Task: estimate the r²SCAN+U result for Y2Cr2O7 (I41/a).
Answer: rms vibrational amplitude of yttrium along a single axis at T = 0 K 0.042 angstrom, rms vibrational amplitude of chromium along a single axis at T = 0 K 0.038 angstrom and rms vibrational amplitude of oxygen along a single axis at T = 0 K 0.054 angstrom

Task: estimate the r²SCAN+rVV10 shifted to the HSE06 gap result for C11H17FN8O3 (P-1).
Answer: long-wavelength index of refraction 1.73, high-frequency dielectric constant ε∞ 2.99, real refractive index (589 nm) 1.77, optical anisotropy Δn in the long-wavelength limit 0.416, refractive-index anisotropy at 589 nm 0.463 and Abbe coefficient 24

Q: What does r²SCAN+U give for double perovskite Tb2NiMnO6?
A: The electron effective mass m* is 2.40 m_e.

Task: estimate the r²SCAN+rVV10 with HSE06 band edges result for oxygen at the arsenic position in ZnSnSbAs (Cc).
Answer: number of unpaired electrons in the +1 charge state 0.00, number of unpaired electrons in the 0 charge state 1 and number of unpaired electrons in the -1 charge state 0.00

Task: estimate the DFT-r2SCAN result for the (102) surface of ZrCuSi2 (P4/nmm) (ending in CuSi over Zr).
Answer: average surface stress (fxx + fyy)/2 (positive in tension) 0.2 N/m

Q: What does r²SCAN shifted to the HSE06 gap + spin-orbit coupling give for Sr2CaBi2 (P-3m1)?
A: The theoretical blueshift of the absorption onset from the bandgap is 0.54 eV, the E_onset (direct absorption, α = 10/μm) is 1.45 eV, the absorption coefficient at 589 nm from direct transitions is 34 per μm and the photovoltaic efficiency limit of a 0.5 μm film from direct optical transitions is 6.0 %.

Task: estimate the DFT-r2SCAN result for ScCuZn (Amm2).
Answer: real part of the dielectric function at 633 nm -7.7 and ε2 at 633 nm 14

Q: What does DFT-r2SCAN give for Sc2MgCo2 (Immm)?
A: The mass density is 4.54 g/cm³.

Task: estimate the DFT-r2SCAN result for AuSnIrSe3 (Cmcm).
Answer: worst-axis ρ0λ 55.0 ×10⁻¹⁶ Ω m²

Q: What does r²SCAN+rVV10 give for Rh3Te8 (R-3)?
A: The ⟨V_Bader⟩(Rh) is 17.8 Å3 and the ⟨V_Bader⟩(Te) is 27.0 Å3.

Q: What does r²SCAN+rVV10 give for TlCuTeSe3 (Cmcm)?
A: The free-carrier plasma energy without interband screening is 3.37 eV, the unscreened plasma energy (minimum over polarisation directions) is 1.58 eV, the lowest plasmon excitation energy is 17.22 eV, the αs (opaque sample) is 47 %, the luminous transmittance T_lum for a 10 nm thin film is 23 % and the width of the hyperbolic region is 0.31 eV.

Q: What does DFT-PBEsol give for VCr2GaO6 (R3) (remark: not the ground state)?
A: The average DOS within approximately ±0.2 eV of the Fermi level is 0.417 states/eV per atom, the spin polarisation near the Fermi level is 99.17 % and the largest on-site spin moment is 2.886 μ_B.

Task: estimate the DFT-r2SCAN result for BaLiAgGa (P21/m) ((2,2) superlattice).
Answer: atomic volume 26.5 Å³/atom

Task: estimate the DFT-r2SCAN result for Y3In2Al (Cmmm).
Answer: free-carrier plasma energy without interband screening 3.64 eV, unscreened plasma energy (minimum over polarisation directions) 3.40 eV, lowest plasmon excitation energy 12.74 eV, plasmonic FOM (−Re ε/Im ε) at 633 nm 0.14, αs (opaque sample) 40 % and luminous transmittance T_lum for a 10 nm thin film 18 %

Task: estimate the DFT-r2SCAN result for CaPt2Al3 (C2/m).
Answer: NN Pt–Al separation 2.44 angstrom, NN Ca–Pt separation 3.06 angstrom and NN Ca–Al separation 3.17 angstrom

Task: estimate the r²SCAN+rVV10 result for the (001) face of V2O5 (Pnma) (V-terminated, with 2 O (out of VO2), O, V (out of VO2) and 2 O beneath).
Answer: surface formation energy 0.33 J m-2

Task: estimate the DFT-r2SCAN result for BaNi2In3 (Cmcm).
Answer: free-carrier plasma energy without interband screening 2.98 eV, lowest plasmon excitation energy 11.30 eV, αs (opaque sample) 45 %, luminous transmittance T_lum for a 10 nm thin film 29 %, width of the hyperbolic region 0.00 eV and mean imaginary part of the interband dielectric function from 800 to 2500 nm 31

Task: estimate the r²SCAN+rVV10 result for MgAs2S4 (C2/m).
Answer: m* of holes at 21° from the c-axis 0.42 m_e, hole effective mass along the b axis 0.75 m_e and hole mass 14° off [101] 2.5 m_e

Q: What does DFT-r2SCAN give for clinosafflorite (CoAs2)?
A: The valence-band separation Ev1 − Ev2 is 0.43 eV.

Q: What does DFT-r2SCAN give for Hf3Nb3Sn2 (R32)?
A: The mean imaginary part of the interband dielectric function from 800 to 2500 nm is 38.

Task: estimate the r²SCAN+rVV10 result for C18H18N4O10S2 (P-1).
Answer: ΔHf -0.31 eV/atom

Task: estimate the DFT-r2SCAN result for Hf3SnB (Cmcm).
Answer: ⟨V_Bader⟩(Hf) 16.2 Å3, ⟨V_Bader⟩(Sn) 29.7 Å3 and ⟨V_Bader⟩(B) 16.6 Å3

Task: estimate the r²SCAN with HSE06 band edges result for a V3B2 contact on 6H-SiC(000-1) (remark: this method failed its lab check).
Answer: barrier height ΦBn 0.69 eV and barrier height ΦBp 2.22 eV

Q: What does DFT-r2SCAN give for amorphous Si50K30Ge20 oxide (remark: a learned potential made the glass)?
A: The static relative permittivity εr is 5.50.

Task: estimate the DFT-r2SCAN result for LiSr2Al(CN2)4 (C2/c) (remark: elastically unstable).
Answer: elastic tensor component C44 1.3 GPa, elastic tensor component C55 24.9 GPa, elastic tensor component C66 1.6 GPa, elastic tensor component C15 3.2 GPa, elastic tensor component C25 9.3 GPa and elastic tensor component C35 4.8 GPa

Task: estimate the r²SCAN+rVV10 result for the (101) surface of Cd2ZnTe3 (Cc) (ending in Te over Cd2ZnTe).
Answer: mean E_surf 0.39 J m-2 and mean tensile surface stress τ (in-plane average) 0.3 N/m

Task: estimate the r²SCAN+rVV10 result for RhAs4 (I222).
Answer: total magnetic moment per atom 0.00 μB/atom

Task: estimate the DFT-r2SCAN result for Ca2AuGa (P21/m).
Answer: electronic density of states at the Fermi level N(EF) 0.69 per eV per atom

Q: What does DFT-r2SCAN give for PbHfO4 (Cmmm)?
A: The shear elastic modulus is 79 GPa and the E-modulus is 206 GPa.

Task: estimate the DFT-r2SCAN result for TiTaVIr (Pmmm).
Answer: Drude plasma frequency 3.60 eV, root-mean-square Fermi velocity 3.79 ×10⁵ m/s, electrical resistivity times electron MFP 16.4 ×10⁻¹⁶ Ω m², minimum unscreened plasma frequency 3.41 eV, maximum plasma frequency 3.77 eV and resistivity scaling figure of merit ρλ for the best axis 15.2 ×10⁻¹⁶ Ω m²

Q: What does HSE03 give for the (010) surface of RhPtGe2 (Pmn21) (16.6 Å film) (remark: doubtful: it includes the strain energy of another functional's geometry)?
A: The surface formation energy is 2.09 J m-2.

Q: What does r²SCAN+rVV10 give for a MgGeN2(010)/Fe2O3(01-12) stack?
A: The work of separation W_sep is 2.88 J m-2, the d_min (film–substrate) is 1.85 angstrom and the interface dipole is -0.605 eV.